Simulation summary

| compound | space group | theory | result |
|---|---|---|---|
| Pd$_{7}$Ag$_{4}$Ge$_{6}$ | Im$\bar{3}$m | a learned potential, quasi-harmonic to first order, at constant pressure, on a structure that the potential relaxed and DFT didn't | MLIP-predicted specific heat at constant pressure at 300 K 422 J/(mol K) |
| B2 HfRu | Pm-3m | PBEsol | mean coefficient of linear thermal expansion at T = 300 K 6.196 10⁻⁶/K; mode-averaged Grüneisen parameter at T = 300 K 1.666; heat capacity at 300 K under constant pressure 48.24 J/(mol K); entropy at 298.15 K 67.70 J/(mol K) |